- Ag1 O8 Pd6 Y1 (Pm-3): r²SCAN ε2^inter(0.5 eV) 13, ε2^inter(0.75 eV) 6.9, ε2^inter(1 eV) 8.1, ε2^inter(1.25 eV) 13, ε2^inter(1.5 eV) 13, ε2^inter(2 eV) 10
- P63/mmc Co(10-10) on Fm-3m BaSe(100): r²SCAN+rVV10 (remark: this method failed a lab check: work of separation) W_sep 1.01 J/m²